DFT results

cubic perovskite RbTaO3 by PBEsol+SOC → cell volume V (5 atoms) 65.40 Å³
PuSb3 (C2/m) by r2SCAN meta-GGA → unit cell volume (16 atoms) 435.4 Å³